crystal & symmetry & theory & result \\
\hline
CsSrHgI$_{5}$ & C2/c, monoclinic & r2SCAN+rVV10 & volume of the unit cell (32 atoms) 1533 Å³ \\
α-nickel sulphide & - & PBEsol & volume of the unit cell 51.00 Å³; number of formula units Z 2 \\
Pd$_{5}$In$_{2}$Al & Pbam, orthorhombic & r2SCAN & volume of the unit cell (Z = 2) 254.7 Å³ \\
YInHf$_{2}$O$_{7}$ & Imma, orthorhombic & HSE06 & volume of the unit cell (44 atoms) 560.8 Å³; volume per atom 12.75 Å³ \\
As$_{5}$Te$_{7}$I & Cm, monoclinic & r2SCAN+D4 & volume of the unit cell (26 atoms) 801.1 Å³ \\
RuRh$_{7}$ & Fm$\bar{3}$m, cubic & r2SCAN & volume of the unit cell 437.9 Å³; number of atoms in the cell 32 \\
M'-type yttrium orthotantalate & - & MACE-MPA-0+D3(BJ) (machine-learned potential) & volume of the unit cell (Z = 2) 149.3 Å³; volume per atom 12.44 Å³ \\
Co$_{2}$Mn$_{3}$O$_{8}$ & Pmn2$_{1}$, orthorhombic & r2SCAN+U & volume of the unit cell (26 atoms) 263.4 Å³; volume per atom 10.13 Å³ \\
tetragonal Cs2AgTlCl5F & I4mm, no. 107 & r2SCAN+SOC & volume of the unit cell (20 atoms) 559.6 Å³ \\
Ga5AlPBi5 & P3m1 & r2SCAN & volume of the unit cell 360.3 Å³; number of atoms in the cell 12 \\
ordered AlP$_{0.5}$As$_{0.5}$ & P3m1, trigonal & PET-MAD-S 1.6 (machine-learned potential) & volume of the unit cell (4 atoms) 86.93 Å³ \\
orthorhombic calcium titanium trioxide & - & LDA+U & volume of the unit cell 216.2 Å³; number of atoms in the cell 20 \\